DFT results

At the diffusion Monte Carlo on cohesion (with LDA's fixed nodes) level, cubic potassium antimonide (Fm-3m, cubic) shows a cohesive energy by diffusion Monte Carlo of 1.88 eV per atom.
At the r²SCAN+rVV10 level, Fm-3m RbBr(100) on P-421m BaS3(100), fit 2 shows a work of separation of 0.260 J/m², a shortest distance across of 3.24 Å and an interface dipole of -0.917 eV.
At the LAK level, corundum-type indium(III) oxide(0001) surface (film 4.9 angstroms in thickness) (remark: doubtful: it includes the strain energy of another functional's geometry) shows a surface energy of 1.47 J/m².
According to r2SCAN, YbAgF4 (I4/mcm) has an electrons per atom (filled shells, Ag 4d) of 9.9, a band centre from the valence band top (filled shells, Ag 4d) of -0.98 eV, an electrons per atom (filled shells, Yb 5d) of 0.9, a band centre from the valence band top (filled shells, Yb 5d) of -4.94 eV, an electrons per atom (filled shells, Yb 4f) of 13.1 and a band centre from the valence band top (filled shells, Yb 4f) of -1.77 eV.
According to r²SCAN+rVV10, Na3ZnIn3Cl8 (R-3m, rhombohedral) has a calculated band gap of 2.54 eV.
According to r²SCAN with HSE06 band edges, interstitial N in wurtzite-derived Mg2SbN3 (Cmc21) (remark: further charges may be stable) has a zero phonon line (electron capture at charge +2) of 1.97 eV and a relaxation energy (electron capture at charge +2) of 1.92 eV.
At the r2SCAN level, Sr3Pd4As4 (Immm, orthorhombic) shows an absorption of a small sphere in water (400 to 700 nm) of 22 μm²/μm³ and an absorption of a small sphere in water (700 to 1350 nm) of 11 μm²/μm³.
At the r²SCAN+U level, NaCo2As3O10 (P-1, triclinic) shows a field gradient Vzz (Na) of 1.32 ×10²¹ V/m², a field gradient's asymmetry (Na) of 0.88, a quadrupole coupling size (Na) of 3.33 MHz and a highest NQR line (Na) of 1.87 MHz.
According to r²SCAN+rVV10, Y2Ir2Sn (C2/c, monoclinic) has a shear modulus of 42 GPa and a Young's modulus of 113 GPa.
According to r²SCAN+rVV10, Pd2Bi3 (R-3c, rhombohedral) has a shear modulus of 7.4 GPa, a Young's modulus of 21.4 GPa, a Poisson ratio of 0.46, a density of 11.1 g/cm³, a hydrostatic bulk modulus of 82.9 GPa and a universal anisotropy index of 6.6.
At the HSE06 level, NbMoSi (P-62m, hexagonal) (remark: without LO-TO splitting) shows a top optical phonon of 465 cm⁻¹.
According to PBEsol, Ag2CdZrS4 (I-42m, tetragonal) has a lowest optical phonon at the zone centre (negative if imaginary) of 30.27 cm⁻¹, a mean electronic relative permittivity of 7.383 and a long-wavelength refractive index (mean over directions) of 2.717.